First-principles data

Calculations on Sr₂LaSe₃ (P-3m1) with r2SCAN+rVV10 yield a volume of the unit cell of 176.4 Å³ and a number of atoms in the cell of 6.
With SevenNet-l3i5 (machine-learned potential), we obtain for Ba₂HfSe₄ (I4/mmm) a volume of the unit cell (Z = 2) of 444.1 Å³.
Calculations on iron digermanide (FeGe₂) (P4₂/mnm) with r2SCAN yield a volume of the unit cell of 98.40 Å³ and a number of atoms in the cell of 6.
Calculations on CsBiTe2 (R3m) with HSE06 yield a volume of the unit cell (hexagonal axes) of 493.3 Å³, a number of atoms in the cell of 12 and a volume per atom of 41.11 Å³.
With PET-OMAD-S (machine-learned potential), we obtain for KHf2N3 (P-3m1) a volume of the unit cell (Z = 1) of 81.31 Å³.
With PBE, we obtain for ordered Sn₀.₅Ge₀.₅ (Imm2) a volume of the unit cell of 602.5 Å³, a number of atoms in the cell of 20 and a volume per atom of 30.12 Å³.
With r2SCAN+rVV10, we obtain for SiAs₂Te₄ (P4₂/m) a volume of the unit cell (Z = 2) of 474.9 Å³ and a volume per atom of 33.92 Å³.
With PBEsol, we obtain for IrNi₅Cu₄ (P4/mmm) a volume of the unit cell (10 atoms) of 111.8 Å³.